{"compound": "CuSnF6", "space_group": "R-3", "method": "DFT (PBE)", "remark": "another spin order may be lower", "magnetic moment [μB/formula unit]": 1.00}
{"compound": "orthorhombic Y4PtTe", "space_group": "Pnma, orthorhombic", "method": "DFT (r2SCAN)", "magnetic moment [μB/formula unit]": 0.00}
{"compound": "C15b AuBe5", "method": "DFT (r2SCAN)", "magnetic moment [μB/formula unit]": 0.00}